Computed values

SrPO3F (P21/c), electrons / r2SCAN with spin–orbit coupling / S (300 K, doping 1e+18 cm⁻³) -402 μV/K / S (300 K, doping 1e+19 cm⁻³) -211 μV/K / S (300 K, doping 1e+20 cm⁻³) -67 μV/K
ilmenite-type zinc metatitanate, Zn-site Fe (FeZn), at the defect's most favorable μ limit / r2SCAN with HSE06 band edges (remark: further charges may be stable) / E_form at the VBM (q = -2) 9.21 eV
glassy Ga7Te78Se15 (at.%) / r2SCAN+rVV10 (remark: a learned potential made the glass) / density ρ 5.482 g/cm³ / elastic modulus 18.679 GPa / average atomic coordination 2.377 / average bond length 2.726 Å / per-atom formation energy 0.010 eV per atom
In3PS3 (#31), for T = 300 K / r2SCAN+rVV10 / phonon frequency below which 50% of the heat is carried for a grain size of 100 nm 50 cm^-1 / phonon frequency below which 90% of the heat is carried for a grain size of 100 nm 99 cm^-1
Cu2SrGeSe4 (#40) / r²SCAN / vibrational Helmholtz energy A_vib at 50 K 25 meV atom⁻¹ / vibrational Helmholtz energy A_vib at 100 K 19 meV atom⁻¹ / vibrational Helmholtz energy A_vib at 200 K -5 meV atom⁻¹ / vibrational Helmholtz energy A_vib at 298 K -40 meV atom⁻¹ / vibrational Helmholtz energy A_vib at 600 K -191 meV atom⁻¹ / vibrational Helmholtz energy A_vib at 1000 K -452 meV atom⁻¹
PtFe2Hf8 (#12) / r²SCAN / total magnetic moment per atom 0.0 μB/atom
Ga3Au2La3 (#63) / r²SCAN / La-5d N(EF) per eV per La atom 0.86 / La-4f N(EF) per eV per La atom 0.13 / Au-5d N(EF) per eV per Au atom 0.11 / Ga-4s N(EF) per eV per Ga atom 0.020 / Ga-4p N(EF) per eV per Ga atom 0.77
Na2MgSiSe4 (#121) / GGA-PBEsol (remark: without LO-TO splitting) / ω_max(Γ) 435 cm^-1
Zn2PI (#33), temperature: 300 / HSE / lattice contribution to the thermal conductivity at 300 K, maximum over all directions (Boltzmann transport, HSE06) 0.69 W/m-K / average isotopically pure lattice thermal conductivity at 300 K (BTE, HSE06) 0.64 W/m-K / four-phonon scattering fraction for heat-carrying phonons at 300 K (BTE, HSE06) 27.4 % / thermal-conductivity-weighted median phonon mean free path at 300 K from HSE06 BTE calculations 3.1 nm / a-axis lattice thermal conductivity at 300 K (BTE, HSE06) 0.64 W/m-K / bb component of the lattice thermal conductivity tensor at 300 K (BTE with HSE06 force constants) 0.58 W/m-K
InYSe3 (#156) / r2SCAN+rVV10 / E_exf per unit area 23.5 meV Å⁻² / E_exf per atom 70 meV atom⁻¹ / exfoliation energy relative to a lower-energy bulk stacking 23.9 meV Å⁻² / electrostatic potential step across the monolayer 2.00 eV / monolayer thickness excluding van der Waals radii 6.77 Å
Ba2O (P4/nmm) / r2SCAN+rVV10 / shortest Ba–O bond length 2.44 Å
CrMgF5 (#15) / r2SCAN+U / total magnetic moment per atom 0.4 μB/atom
Pd3Sr2O8 (#166) / r²SCAN / phonon thermal conductivity κph in the direction where it is highest, from the Boltzmann equation with r2SCAN at 300 K 21.18 W/m-K
Ga_Si substitutional defect at the interface between Al(001) and Si(001), 1.69×10¹⁴ atoms/cm² / r²SCAN (remark: another sort of site lies lower; the contact is strongly strained; an idealized interface; this method failed its lab check) / energy with respect to the main interfacial site when replacing Si in the silicon interior 0.64 eV / substitutional dopant energy in the sixth silicon atomic layer from the interface, referenced to the primary interface site 0.61 eV / energy at the substitutional site in the third Si atomic layer relative to the main interface site 0.39 eV / relative energy (Si site in the 2nd Si atomic layer vs. main interface site) 0.36 eV / energy difference ΔE for Si-site substitution in the first Si atomic layer, measured from the main interface site 0.00 eV / energy difference ΔE for Al-site substitution in the first Al atomic layer, measured from the main interface site -0.33 eV
V4OF11 (#1) / r2SCAN+U / mean atomic volume 12 A^3/atom
CuGeAsTe (#160) / r²SCAN / density ρ 5.73 g/cm³ / energy above the lowest-energy combination of other phases 49 meV atom⁻¹ / cohesive energy of the solid 3.28 eV per atom / density of states at the Fermi level 0.25 per eV per atom
Mg2P2Se6 (#12) / r2SCAN+rVV10 / second-order elastic constant C11 93.7 GPa / second-order elastic constant C12 24.1 GPa / second-order elastic constant C13 5.8 GPa / second-order elastic constant C22 94.0 GPa / second-order elastic constant C23 6.1 GPa / second-order elastic constant C33 31.5 GPa
Ag2BeGeO4 (I-4) / r2SCAN shifted to the HSE06 gap / theoretical absorption onset relative to the band gap 0.40 eV / direct-transition absorption onset at α = 10 × 10⁴ cm⁻¹ 4.64 eV / 589 nm absorption coefficient due to k-conserving transitions 0.00 per μm / ideal solar conversion efficiency of a 0.5 micron thick PV cell without phonon-assisted absorption 8.5 %
chalcopyrite CuGaS2 (I-42d) / PBE0 / elastic stiffness c33 114 GPa / elastic stiffness c44 52.3 GPa / elastic stiffness c66 52.1 GPa
magnesia (#225), H–H complex (H(i)–H(i)) / r²SCAN / complex binding energy for (H(i)-H(i))^{2+} from H(i)^{1+} + H(i)^{1+} (energy released on pairing) -0.35 eV / complex binding energy for (H(i)-H(i))^{0} from H(i)^{1-} + H(i)^{1+} (energy released on pairing) 2.49 eV / complex binding energy for (H(i)-H(i))^{2-} from H(i)^{1-} + H(i)^{1-} (energy released on pairing) -0.04 eV
NbLa2O5 (#87) / r²SCAN / modulus of rigidity (G) 55.1 GPa / Young's modulus E 145 GPa / transverse contraction ratio 0.31 / density ρ 5.99 g/cm³ / bulk modulus 128 GPa / universal elastic anisotropy index 0.57
Ti2Zr3Ge3 (#193) / r²SCAN / lightness in the CIE L*a*b* color space 78 / a* -3 / b* 5 / chroma in the CIE L*a*b* colour space 6
Ga2PdSrGe (#44) / r²SCAN / average partial charge on strontium by Bader partitioning 1.37 e / average partial charge on palladium by Bader partitioning -0.71 e / average partial charge on gallium by Bader partitioning -0.03 e / average partial charge on germanium by Bader partitioning -0.60 e
TaY3O7 (#20), for T = 300 K / r²SCAN / lattice thermal conductivity κL 2.6 W/m-K / isotopically pure lattice thermal conductivity 2.6 W/m-K / lattice thermal conductivity including grain-boundary scattering (100 nm grains) 2.0 W/m-K / phononic thermal diffusivity 1.0 mm²/s / CV 2.46 MJ/(m³ K) / anharmonic linewidth/frequency (heat-capacity-weighted, %) 4.2
SnInTe (#166), CB electrons / r2SCAN with spin–orbit coupling (remark: The undoped crystal's own electrons and holes change the coefficient by 10 μV/K or more up to 10¹⁸ per cm³ at 300 K, up to 10¹⁸ at 600 K and up to 10¹⁹ at 900 K, and the second set's often at heavier doping and lower temperature too. Those values hang on the gap, and on giving electrons and holes the same relaxation time. r2SCAN usually makes a gap too narrow. HSE06 gives these bands a gap of 0.20 eV) / S (300 K, doping 1e+18 cm⁻³) -96 μV/K / S (300 K, doping 1e+19 cm⁻³) -53 μV/K / S (300 K, doping 1e+20 cm⁻³) -90 μV/K
CaZr(AsO4)2 (I-4m2) / r2SCAN with spin–orbit coupling / spin splitting of the valence band 0.00 meV / SOC-induced conduction-band spin splitting 0.00 meV
RbNa2Fe3P4O14Cl (#15) / HSE / theoretical minimum direct band gap 4.20 eV
film of tetragonal MoO2(100) on SiGe(110) / r2SCAN+rVV10 with HSE06 band edges (remark: this method failed a lab check: a barrier's change between two metals on one substrate) / φBn 0.42 eV / φBp 0.59 eV
RhLa2S (#63) / r2SCAN+rVV10 / main component Vzz of the EFG tensor at Rh 5.64 ×10²¹ V/m² / EFG asymmetry parameter η at the Rh site 0.94 / main component Vzz of the EFG tensor at S 0.77 ×10²¹ V/m² / EFG asymmetry parameter η at the S site 0.69 / absolute value of the nuclear quadrupole coupling constant of sulfur 1.29 MHz / highest pure quadrupole resonance frequency of sulfur 0.692 MHz
HfZr3Sn2 (P-4m2) / r²SCAN / Hf-5d N(EF) per eV per Hf atom 0.94 / Zr-4d N(EF) per eV per Zr atom 0.85 / Sn-5s N(EF) per eV per Sn atom 0.007 / Sn-5p N(EF) per eV per Sn atom 0.13
AuLaO3 (#57) / r²SCAN / O 2p electron count per atom (filled states) 4.8 / oxygen 2p band centre (filled states only, valence band top at zero) -2.45 eV
RbDyO2(10-11)/AgInS2(110) stack / r2SCAN+rVV10 / interfacial work of separation 1.08 J/m² / shortest nearest-neighbour distance across the interface 2.03 Å / interface dipole potential step ΔV -3.26 eV